- KV6Si8O24 [C2/m]: r2SCAN meta-GGA decomposition energy (negative if stable) 13 meV atom⁻¹, Fermi-level density of states 0.27 per eV per atom
- Rb2NaPaS4 [P2/m]: r²SCAN + SOC SOC-induced valence-band spin splitting 0.00 meV, spin-splitting parameter α of the valence band 0.00 eV Å, spin splitting of the conduction band 0.00 meV, spin-splitting coefficient α_CB 0.00 eV Å
- Ba2CaCu3F14 [C2/c]: r²SCAN shifted to the HSE06 gap long-wavelength index of refraction 1.86, ε_∞ 3.46, refractive index at a wavelength of 589 nm 3.39, long-wavelength birefringence 0.357, birefringence at a wavelength of 589 nm 2.605, direct-transition absorption onset at α = 1 × 10⁴ cm⁻¹ 2.05 eV
- Ti₃Cr₂Si₃ [P6₃/mcm]: r2SCAN meta-GGA average atomic basin volume of titanium from Bader analysis 11.3 Å^3, average atomic basin volume of chromium from Bader analysis 11.0 Å^3, average atomic basin volume of silicon from Bader analysis 17.9 Å^3
- BaTaF₇ [P2₁/m], temp. 300 K: r2SCAN meta-GGA κ_L along a 0.71 W/mK, lattice thermal conductivity along the b axis 0.77 W/mK, c-axis phonon thermal conductivity k_ph 0.87 W/mK
- La5Si4 [P41212], (001) surface, ending in half a plane of La over Si: r2SCAN meta-GGA E_vac − E_F 2.75 eV
- Nb₃TeI₃Cl₄ [P3m1]: r²SCAN+rVV10 shifted to the HSE06 gap long-wavelength index of refraction 2.74, ε_∞ 7.52, refractive index at a wavelength of 589 nm 2.99, long-wavelength birefringence 0.453, birefringence at a wavelength of 589 nm 0.224, direct-transition absorption onset at α = 1 × 10⁴ cm⁻¹ 1.59 eV
- TaCo2Al [Fm-3m]: DFT-LDA (remark: doubtful) wavenumber of the lowest-lying optical phonon at the Brillouin zone centre (negative if imaginary) 163.8 1/cm
- 4H-SiC, boron–boron complex (B_Si–B_Si): r2SCAN meta-GGA acceptor ionization energy (0/−) 0.58 eV, transition level ε(−/2−) measured from the VBM 0.82 eV
- B2 RhIn, (110) in-plane biaxial strain of +1.6%, no out-of-plane cell relaxation: DFT-LDA wavenumber of the lowest-lying optical phonon at the Brillouin zone centre (negative if imaginary) 160.7 1/cm
- TlNbO₄ [P2/c]: HSE06 hybrid DFT calculated band-gap energy 3.56 eV
- MgHf₃Rh₄ [R3̄m]: r2SCAN meta-GGA average atomic basin volume of magnesium from Bader analysis 5.4 Å^3, average atomic basin volume of hafnium from Bader analysis 13.0 Å^3, average atomic basin volume of rhodium from Bader analysis 22.3 Å^3
- La4SnSbTe2 [P2/m]: r²SCAN+rVV10 absorptive part ε_2 of the interband dielectric function averaged from 800 to 2500 nm 4.8
- HgGeTe [P3m1], (112̄0) slab: r²SCAN+rVV10 surface energy σ 0.38 J/m2
- Cu(OH)F [P2₁/c]: r²SCAN+rVV10 average on-site force constant of Cu 230 N/m, average on-site force constant of O 405 N/m, average on-site force constant of H 229 N/m, average on-site force constant of F 89 N/m
- PbHf₀.₂₅Sn₀.₇₅O₃/BaZrO₃ heterostructure (substrate: PbHf₀.₂₅Sn₀.₇₅O₃(001)): a dielectric-dependent hybrid + SOC (remark: this method failed a lab check: barrier for electrons) CBM of the second layer relative to the first layer 0.620 eV
- SrLa₄Se₅ [I4/mmm]: PET-OMat-S (machine-learned potential) atomic volume 28.8 Å³/atom
- Mg₂Zn₆SeSTe₆ [Cm], at the lattice parameters of Cd₂Zn₆SeSTe₆: HSE06 hybrid DFT calculated band-gap energy 2.13 eV
- MnPd₁₅Au₄ [P4/mmm]: r²SCAN + SOC anisotropy field 1.1 T, κ (magnetic hardness) 1.36, upper limit of the energy product 16 kJ/m³, μ₀M_spin 0.29 T
- Fe₃Si/CdZnTe₂(001) stack: r²SCAN with HSE06 band edges (remark: this method failed a lab check: a barrier's change between two contacts on one III–V crystal; this method failed a lab check: a barrier's change between two nitrides or other such compounds on Si or Ge) n-type SBH 0.50 eV, p-type SBH 0.98 eV
- Rb4AgAuAs2 [C2/m]: r²SCAN+rVV10 V_zz at the As nucleus -8.57 ×10²¹ V/m², asymmetry parameter of the electric field gradient at As 0.62, magnitude of the As quadrupole coupling constant 64.4 MHz, frequency of the uppermost As NQR line 34.2 MHz
- TaVS₂ [P6₃/mmc]: r²SCAN+rVV10 net magnetic moment μ 0.00 μB per atom
- RbGeI₃ [P2₁2₁2₁]: r²SCAN+rVV10 and r²SCAN maximum longitudinal piezoelectric coefficient e_33* 0.03 C/m2, piezoelectric coefficient d_33 maximized over crystal orientation 1.7 pC/N, largest piezoelectric shear constant d 11.7 pC/N, absolute value of the hydrostatic piezoelectric modulus d_h 0.0 pC/N, piezoelectric voltage constant g_33 maximized over crystal orientation 10.1 mV m/N, square of the maximum thickness-mode electromechanical coupling factor 0.0 %
- La₂NiIr₃Ge₄ [P4̄m2]: r2SCAN meta-GGA NN Ir–Ge separation 2.48 Å, NN Ni–Ge separation 2.49 Å, NN La–Ir separation 3.26 Å